First-principles data

Crystal & Case & Method & Result \\
\hline
cubic Li₂S & +3% shear strain between [110] and [001] & PBE & energy difference ΔE with respect to the unstrained lattice 1.455 meV per atom; shear stress τ 1.003 GPa \\
NaCl-type SrSe & -0.8% uniaxial strain along [110] & MACE-MPA-0 (machine-learned potential) & energy difference ΔE with respect to the unstrained lattice 0.412 meV per atom; tension-positive uniaxial stress -0.527 GPa \\